At the PET-OMat-S (machine-learned potential) level, D019 MoIr3 (ε_biax = +0.75% in the (0001) plane) shows a softest optical mode frequency at q = 0 (negative if unstable) of 82.78 cm^-1.
At the DFT-r2SCAN level, TlSbTeO6 [P312] (-2% biaxial strain in the (0001) plane) shows a softest optical mode frequency at q = 0 (negative if unstable) of 46.06 cm^-1, a ⟨ε∞⟩ of 3.430, a n_avg (long-wavelength limit, mean over directions) of 1.852 and a birefringence (ne − no) of -0.061.
According to PET-OMAD-S (machine-learned potential), PbSe2 [I4/mcm] (under uniaxial strain of +1.5% in the [100] direction) has a softest optical mode frequency at q = 0 (negative if unstable) of -54.17 cm^-1.
According to DFT-PBEsol, Sc6CoNi3Zn2 [I4mm] (+0.8% biaxial strain in the (001) plane) has a softest optical mode frequency at q = 0 (negative if unstable) of 76.17 cm^-1.